Calculated properties

Formula; Symmetry; Functional; Result
iron vanadium oxide Fe₂V₂O₇; C2/m; DFT (PBE); "unit cell volume 268.6 Å³; number of atoms in the cell 22; volume per atom 12.21 Å³"
tin germanide SnGe₉; Imm2; GFN1-xTB (tight binding); "cell volume V 499.8 Å³; number of formula units Z 2"
Hg₄Se₃S; P4̄3m; DFT (PBEsol); "volume of the unit cell 225.3 Å³; number of atoms in the cell 8"
WSi; P213; DFT (LDA); "unit cell volume 112.0 Å³; number of atoms in the cell 8"
silver aluminum telluride AgAlTe₂; P4̄m2; DFT (PBEsol); cell volume V (4 atoms) 119.8 Å³
YI; P-3m1; r²SCAN+D3(BJ); unit cell volume (Z = 2) 142.2 Å³
Rb₂KPdCl₂F₄; I4/m; DFT (r2SCAN); unit-cell volume (Z = 2) 447.1 Å³
barium lanthanum bismuth oxide Ba₂LaBiO₆; R3̄; hybrid DFT (HSE06); "volume of the unit cell (hexagonal axes) 506.4 Å³; number of formula units Z 3"
KTa(PO4)2; C2/m; DFT (r2SCAN); volume of the unit cell (24 atoms) 360.2 Å³
lanthanum nickel zinc antimonide La₂Ni₄ZnSb₃; P4̄m2; DFT (r2SCAN); "cell volume 193.3 Å³; number of formula units Z 1"
cubic perovskite CsHgF3; Pm-3m; DFT (PBE); "unit cell volume (5 atoms) 101.9 Å³; volume per atom 20.37 Å³"
Zn₃CdSSe₂Te; Cm; DFT (r2SCAN); "unit cell volume 395.8 Å³; number of formula units Z 2"